Simulation summary

compound & symmetry & functional & result \\
\hline
As$_2$AuNa$_5$ & P6$_3$/mmc & r2SCAN+rVV10 & cell volume 388.5 Å³; number of atoms in the cell 16; volume per atom 24.28 Å³ \\
Cu3VS3 & R-3 & r2SCAN+rVV10 & unit cell volume (hexagonal axes, Z = 6) 643.0 Å³; volume per atom 15.31 Å³ \\
Mg3Be2Se2Te3 & Imm2 & MACE-MPA-0 (machine-learned potential) & cell volume V (20 atoms) 533.7 Å³ \\
Bi$_2$Hf$_{35}$O$_{96}$Ti$_{11}$ & Cm & r²SCAN & unit cell volume 3185 Å³; number of formula units Z 2 \\
O$_4$SnZn$_2$ & Pbam & rigid-ion Morse (force field) & unit cell volume 159.0 Å³; number of atoms in the cell 14 \\
CrHfN$_7$Nb$_5$ & I4mm & r²SCAN & unit cell volume 298.5 Å³; number of formula units Z 2 \\
B2 AgMg & Pm$\bar{3}$m & AM05 & cell volume (2 atoms) 35.78 Å³; volume per atom 17.89 Å³ \\
InS$_3$Y & Pnma & r²SCAN & unit cell volume 421.4 Å³; number of formula units Z 4 \\
CuAu-type CuInS$_2$ & - & r2SCAN+D3(BJ)-ATM & unit cell volume (Z = 1) 83.87 Å³; volume per atom 20.97 Å³ \\
Al$_6$MoZr & P4/mmm & r²SCAN & cell volume V 128.2 Å³; number of atoms in the cell 8 \\
Y2HfP3 & P-3m1 & rev-vdW-DF2 & cell volume (Z = 1) 123.8 Å³ \\
BaPtGe & P213 & PET-OMAD-S (machine-learned potential) & unit cell volume 305.9 Å³; number of formula units Z 4 \\
perovskite O$_3$TiY & Pnma & r2SCAN+rVV10 & conventional cell volume 228.2 Å³; number of formula units Z 4; volume per atom 11.41 Å³ \\
Al$_3$NP$_2$ & P6$_3$mc & HSE & cell volume V 201.3 Å³; number of atoms in the cell 12 \\
SnTi$_3$ & Pm$\bar{3}$n & OFR2 & unit cell volume 140.5 Å³; number of atoms in the cell 8 \\
CrRuTa$_2$ & P4/mmm & GGA-PBEsol & cell volume (4 atoms) 59.45 Å³ \\
diaspore (AlHO$_2$) & Pnma & r²SCAN & cell volume V 117.4 Å³; number of formula units Z 4 \\
AlGaO$_6$Sc$_2$ & Cm & GGA-PBEsol & volume of the conventional unit cell 218.0 Å³; number of formula units Z 2 \\
orthorhombic MgN$_2$Si & Pna2$_1$ & SevenNet-l3i5 (machine-learned potential) & unit-cell volume 173.7 Å³; number of atoms in the cell 16 \\
AuCrS2 & R-3m, #166 & r2SCAN50 & unit-cell volume (hexagonal axes) 232.4 Å³; number of atoms in the cell 12 \\
CrO$_4$Sr & P2$_1$/c & HSEsol & volume of the unit cell 333.8 Å³; number of formula units Z 4 \\
GaPd$_2$Sc & Cmcm & GGA-PBEsol & conventional cell volume 258.0 Å³; number of atoms in the cell 16; volume per atom 16.13 Å³ \\
InLiO$_7$P$_2$ & P2$_1$ & HSE & volume of the unit cell 282.3 Å³; number of atoms in the cell 22 \\
Mg$_5$Ni & P4/mmm & PET-MAD-S 1.6 (machine-learned potential) & unit cell volume 117.1 Å³; number of formula units Z 1 \\